Computed values

When BI3 in P63/m (pressurized to 6 GPa) is calculated with DFT-r2SCAN, the mean electron effective mass is 0.75 electron masses. When ordered Ta0.25Nb0.75As in Cm is calculated with WC (remark: doubtful: it includes the strain energy of another functional's geometry), the formation energy is -0.7 eV per atom. We ran r2SCAN+U on α-Co2P2O7 in P21/c and found that its elastic constant (C11) is 247 GPa, its elastic constant (C12) is 113 GPa, its elastic constant (C13) is 84.1 GPa, its elastic constant (C22) is 206 GPa, its elastic constant (C23) is 86.9 GPa and its elastic constant (C33) is 180 GPa. When Fe6GaGe2 in P-62m is calculated with MACE-MPA-0 (machine-learned potential), the formation energy is -0.1 eV per atom.